At the r2SCAN+U level, PuMgSr$_2$O$_6$ (space group P2$_1$/c) shows an energy above the ground-state hull of 17 meV atom⁻¹ and a calculated density of 6.61 g/cm3.